Calculated properties

According to DFT-r2SCAN, RbDySe4 (P4/nbm) has a volume of the conventional unit cell of 338.4 Å³ and a number of atoms in the cell of 12. According to DFT-PBEsol, monoclinic MnLiS₂ (C2/m, No. 12) (remark: not the ground state) has a volume of the conventional unit cell (8 atoms) of 116.7 Å³. At the MACE-MPA-0 (machine-learned potential) level, trigonal NiMnAs₂ (P3̄m1, No. 164) (remark: not the ground state; doubtful: it relaxed to a cell whose proportions differ from the given one's by over 8%) shows a volume of the conventional unit cell of 62.08 Å³, a number of formula units Z of 1 and a volume per atom of 15.52 Å³. At the DFT-r2SCAN level, orthorhombic Zn₅AuCa₂ (Cmcm, No. 63) shows a volume of the conventional unit cell (32 atoms) of 627.5 Å³. According to r2SCAN+U, K2NaNi3O6 (C2/m) has a volume of the conventional unit cell (Z = 2) of 266.9 Å³. At the DFT-r2SCAN level, trigonal Cu₂LaP₂ (P3̄m1, No. 164) shows a volume of the conventional unit cell (Z = 1) of 92.10 Å³ and a volume per atom of 18.42 Å³. At the DFT-r2SCAN level, orthorhombic ZnNiPdCa₂ (Imm2, No. 44) shows a volume of the conventional unit cell of 200.9 Å³ and a number of atoms in the cell of 10. According to HSEsol, monoclinic Ga₂InCu₃Te₆ (Cm, No. 8) has a volume of the conventional unit cell (Z = 2) of 662.8 Å³.